Calculated properties

When Pt$_{4}$Zn$_{2}$SiGe (Pm, monoclinic) is calculated with MACE-MPA-0 (machine-learned potential), the volume of the conventional unit cell is 130.7 Å³ and the number of atoms in the cell is 8. We ran DFT (LDA) on Sn4SSeTe2 (C2/m) and found that its volume of the conventional unit cell is 436.5 Å³ and its number of formula units Z is 2. When LaFe$_{4}$Ni$_{5}$In$_{2}$ (P4/mbm, tetragonal) is calculated with DFT (PBE), the volume of the conventional unit cell (Z = 2) is 349.4 Å³. We ran r²SCAN+rVV10 on Hg3ZnAu8O16 (C2) and found that its volume of the conventional unit cell (56 atoms) is 710.1 Å³. We ran r²SCAN+rVV10 on 24R-silicon carbide and found that its volume of the conventional unit cell (hexagonal axes, Z = 24) is 494.4 Å³ and its volume per atom is 10.30 Å³. When ScIr$_{3}$C (Pm$\bar{3}$m, cubic) is calculated with DFT (r2SCAN), the volume of the conventional unit cell is 69.35 Å³ and the number of formula units Z is 1. When Pb2SnMgS4 (P-1) is calculated with DFT (r2SCAN), the volume of the conventional unit cell (Z = 1) is 191.6 Å³. We ran DFT (r2SCAN) on Tl$_{6}$OSe$_{2}$ (P$\bar{3}$m1, trigonal) and found that its volume of the conventional unit cell is 254.7 Å³, its number of formula units Z is 1 and its volume per atom is 28.29 Å³. When Bi$_{2}$STeH$_{2}$ (P$\bar{3}$m1, trigonal) is calculated with DFT (PBEsol), the volume of the conventional unit cell (Z = 1) is 111.8 Å³ and the volume per atom is 18.63 Å³. We ran DFT (r2SCAN) on Ta7C6Bi2 (P-3m1) and found that its volume of the conventional unit cell (Z = 1) is 213.8 Å³ and its volume per atom is 14.25 Å³. When CaMg$_{4}$O$_{5}$ (R$\bar{3}$m, rhombohedral) is calculated with DFT (r2SCAN), the volume of the conventional unit cell (hexagonal axes, 60 atoms) is 608.4 Å³. We ran DFT (r2SCAN) on FeCo$_{6}$ (C2/m, monoclinic) and found that its volume of the conventional unit cell is 155.1 Å³ and its number of formula units Z is 2.